First-principles data

With r2SCAN+rVV10, we obtain for SiO2/Ge(001), slab 2 of 3 (remark: an idealized interface; not checked against measurements) an ion-relaxed inverse interfacial capacitance Ci⁻¹ of 0.5 m²/F and a relaxed-ion interfacial contribution to the equivalent oxide thickness of 0.2 Å.
Calculations on PbZrO3(001) [Pbam] (distorted by relaxation)/RuAl(100) [Pm-3m] with r2SCAN+rVV10 (remark: it rests on a soft mode; an idealized interface; this method failed its lab check) yield an ion-relaxed inverse interfacial capacitance Ci⁻¹ of -0.1 m²/F and a relaxed-ion interfacial contribution to the equivalent oxide thickness of 0.0 Å.
With r2SCAN+rVV10, we obtain for P4/nmm LaOF(001) on monolayer MoS2 (remark: an idealized interface; this method failed its lab check) an ion-relaxed inverse interfacial capacitance Ci⁻¹ of 4.1 m²/F and a relaxed-ion interfacial contribution to the equivalent oxide thickness of 1.4 Å.